Calculated properties

1T-TiS2 (space group P-3m1), +3.38% shear deformation between [11-20] and [1-100] by GFN1-xTB (tight binding) => lowest optical phonon at the zone centre (negative if imaginary) 217.2 cm⁻¹
tetragonal InNi2Sn (space group P4/mmm) by GGA-PBEsol => lowest optical phonon at the zone centre (negative if imaginary) 40.69 cm⁻¹
triclinic CdGaAlSSe3 (space group P1), +2% biaxial strain parallel to (001) by r²SCAN => lowest optical phonon at the zone centre (negative if imaginary) 65.86 cm⁻¹
orthorhombic Ag3PS4 (space group Pmn2_1), -0.5% biaxial strain parallel to (100) by r²SCAN => lowest optical phonon at the zone centre (negative if imaginary) 23.67 cm⁻¹, mean electronic relative permittivity 6.455, long-wavelength refractive index (mean over directions) 2.541
MgCdZn2Se4 (space group Amm2) by GGA-PBEsol => lowest optical phonon at the zone centre (negative if imaginary) 41.53 cm⁻¹
tetragonal CsLiPdH2 (space group I4mm) by GGA-PBEsol => lowest optical phonon at the zone centre (negative if imaginary) -101.9 cm⁻¹
Ca6ZrSe8 (space group Fm-3m), -2.4% biaxial strain in the (111) plane by GGA-PBEsol => lowest optical phonon at the zone centre (negative if imaginary) 69.59 cm⁻¹, mean electronic relative permittivity 6.394, long-wavelength refractive index (mean over directions) 2.529
3R-TaSe2 (space group R3m), +1.5% shear deformation between [1-100] and [11-20] by r2SCAN+D3(BJ) => lowest optical phonon at the zone centre (negative if imaginary) 140.2 cm⁻¹
tetragonal LiCu2VSe4 (space group P-42m) by PET-OMAD-S (machine-learned potential) => lowest optical phonon at the zone centre (negative if imaginary) 71.26 cm⁻¹
orthorhombic CoNiZnO4 (space group Imma) by PET-OMat-S (machine-learned potential) => lowest optical phonon at the zone centre (negative if imaginary) -132.0 cm⁻¹
orthorhombic Sr4Cd3Ga (space group Pmm2) by GGA-PBEsol => lowest optical phonon at the zone centre (negative if imaginary) 33.31 cm⁻¹
tetragonal CaSc2Rh3 (space group P4/mmm), lattice fixed to that of CaSc2Pt3 by GGA-PBEsol => lowest optical phonon at the zone centre (negative if imaginary) 70.11 cm⁻¹
rhombohedral Ta2V3Co (space group R-3m) by GGA-PBEsol => lowest optical phonon at the zone centre (negative if imaginary) 137.8 cm⁻¹
IrPTe (space group Pmn21) by GGA-PBEsol => lowest optical phonon at the zone centre (negative if imaginary) 100.6 cm⁻¹
monoclinic BeCu2BrCl3 (space group Cm) by PET-OMat-S (machine-learned potential) => lowest optical phonon at the zone centre (negative if imaginary) 49.10 cm⁻¹
L12 TiPd3 (space group Pm-3m), -0.75% biaxial strain parallel to (111) by HISS => lowest optical phonon at the zone centre (negative if imaginary) 124.7 cm⁻¹
tetragonal BiSeO (space group I4/mmm), -1% [001] uniaxial strain by GGA-PBEsol => lowest optical phonon at the zone centre (negative if imaginary) 52.79 cm⁻¹
rhombohedral ordered CdS0.5Te0.5 (space group R-3m) by GGA-PBEsol => lowest optical phonon at the zone centre (negative if imaginary) 43.93 cm⁻¹
hexagonal GaSi5 (space group P-6m2) by SevenNet-l3i5 (machine-learned potential) => lowest optical phonon at the zone centre (negative if imaginary) -48.85 cm⁻¹
tetragonal CsAlF4 (space group P4/mmm) by r²SCAN => lowest optical phonon at the zone centre (negative if imaginary) 87.08 cm⁻¹
tetragonal CaTaIr2Al (space group I-4m2) by GGA-PBEsol => lowest optical phonon at the zone centre (negative if imaginary) 119.2 cm⁻¹, resistivity from phonons at 300 K (in the basal plane) 44.70 μΩ cm, resistivity from phonons at 300 K (along c) 37.56 μΩ cm, electron-phonon coupling constant λ 0.456, electrons' mean free path at 300 K 3.840 nm
tetragonal Pt8Pd2ZnHg (space group I4/mmm) by r²SCAN => lowest optical phonon at the zone centre (negative if imaginary) 42.69 cm⁻¹
HfRuCoSi (space group F-43m) by MACE-MPA-0 (machine-learned potential) => lowest optical phonon at the zone centre (negative if imaginary) 174.5 cm⁻¹
orthorhombic In3VO4 (space group Imm2) by HSE => lowest optical phonon at the zone centre (negative if imaginary) 18.65 cm⁻¹